Rb₂CuP (Cmcm, No. 63) / DFT (PBE) / cell volume 484.2 Å³ / number of formula units Z 4
LuCl₂Br (C2/m, No. 12) / DFT (LDA) / cell volume (Z = 4) 442.5 Å³ / volume per atom 27.66 Å³
Sc₂InAlN₄ (P2/m, No. 10) / DFT (PBEsol) / cell volume 86.79 Å³ / number of atoms in the cell 8
polar orthorhombic HfO₂ (Pca2₁, No. 29) / DFT (r2SCAN) / cell volume 133.5 Å³ / number of formula units Z 4
hexagonal MoP / DFT (PBE) / cell volume (2 atoms) 29.06 Å³ / volume per atom 14.53 Å³
MnIr₆Ga₅ (Immm, No. 71) / DFT (r2SCAN) / cell volume 332.4 Å³ / number of atoms in the cell 24
K₂Zn₂Te₂S (C2/m, No. 12) / r2SCAN+rVV10 / cell volume 405.4 Å³ / number of formula units Z 2
BaPbCr₂O₅ (P4/nmm, No. 129) / r2SCAN+U / cell volume (18 atoms) 249.5 Å³
Ni₂SSe (P6̄m2, No. 187) / DFT (PBE) / cell volume 58.37 Å³ / number of atoms in the cell 4
K2Ba7(O2)8 (P-1) / hybrid DFT (HSE06) / cell volume 454.8 Å³ / number of formula units Z 1
K₄P₂O₇ (Cm, No. 8) / DFT (r2SCAN) / cell volume (26 atoms) 441.0 Å³
Ti₃ZnN₂ (P6₃/mmc, No. 194) / DFT (PBEsol) / cell volume 140.1 Å³ / number of formula units Z 2
ScHfP2 (P4/mmm) / BEEF-vdW / cell volume 72.77 Å³ / number of atoms in the cell 4
LiNaAlGaS₄ (I4̄, No. 82) / WC / cell volume (16 atoms) 345.3 Å³
MgRhPdGa (F-43m) / r2SCAN+SOC / cell volume (Z = 4) 228.9 Å³ / volume per atom 14.30 Å³
Mg₂TiGeO₆ (R3, No. 146) / MACE-MPA-0+D3(BJ) (machine-learned potential) / cell volume (hexagonal axes, Z = 3) 303.4 Å³
Ca15Ru(O2)16 (I4/mmm) / DFT (r2SCAN) / cell volume (96 atoms) 1149 Å³
MnNi₆Ga (P6̄m2, No. 187) / DFT (PBEsol) / cell volume 87.07 Å³ / number of formula units Z 1
Na₂MoO₄ (Fd3̄m, No. 227) / r2SCAN+rVV10 / cell volume (Z = 8) 733.0 Å³
SnTiNb₂S₈ (C2, No. 5) / rVV10 / cell volume 514.4 Å³ / number of formula units Z 2
Sn₃Si₅ (P4̄m2, No. 115) / DFT (PBEsol) / cell volume (8 atoms) 200.3 Å³
Al2GaPAs2 (Imm2) / GFN1-xTB (tight binding) / cell volume 264.8 Å³ / number of atoms in the cell 12 / volume per atom 22.07 Å³
Ta₂Nb₆W (P1̄, No. 2) / DFT (r2SCAN) / cell volume 159.7 Å³ / number of atoms in the cell 9
CeIr₃B₂ (P6/mmm, No. 191) / MACE-MPA-0 (machine-learned potential) / cell volume 82.04 Å³ / number of atoms in the cell 6